1. Ta$_5$Al$_3$B (10$\bar{1}$0) surface (P6$_3$/mcm, hexagonal): PET-MAD, on structures that it relaxed and DFT didn't (remark: on (10−10), next to Al and Ta) co-adsorption energy of neighbouring H$_2$O fragments from a machine-learning interatomic potential at its own optimised geometries -2.22 eV